Computed values

the RPA on the bulk modulus (on r2SCAN's orbitals) run on MgMo2N4 [R-3m] finished: B0 (RPA) = 281 GPa
the RPA on the bulk modulus (on r2SCAN's orbitals) run on orthorhombic Zr2Al3 [Fdd2] finished: B0 (RPA) = 110.3 GPa
the RPA on the bulk modulus (on r2SCAN's orbitals) run on MgHgCd2S4 [I-42m] finished: B0 (RPA) = 62.8 GPa